Formula  Functional  Remark  Result
C-Si glass (13 at.% Si, balance C, 2.571 g/cm3)  r2SCAN+rVV10  a learned potential made the glass  harmonic heat capacity at 500 K 1.16 J/(g K); harmonic heat capacity at 600 K 1.29 J/(g K)
Te<sub>0.52</sub>S<sub>0.28</sub>Ge<sub>0.2</sub> glass  r2SCAN+rVV10  a learned potential made the glass  harmonic heat capacity at 100 K 0.192 J/(g K); harmonic heat capacity at 150 K 0.225 J/(g K); harmonic heat capacity at 200 K 0.243 J/(g K); harmonic heat capacity at 250 K 0.254 J/(g K); harmonic heat capacity at 300 K 0.260 J/(g K); harmonic heat capacity at 400 K 0.267 J/(g K)
Si-N-C glass (35 at.% N and 29 at.% C, balance Si, 2.756 g/cm3)  r2SCAN+rVV10  a learned potential made the glass  harmonic heat capacity at 500 K 1.02 J/(g K); harmonic heat capacity at 600 K 1.10 J/(g K)
Ta<sub>0.58</sub>Bi<sub>0.25</sub>Zn<sub>0.09</sub>Al<sub>0.08</sub>O<sub>2.04</sub> glass  r2SCAN+rVV10  a learned potential made the glass  harmonic heat capacity at 500 K 0.341 J/(g K); harmonic heat capacity at 600 K 0.352 J/(g K)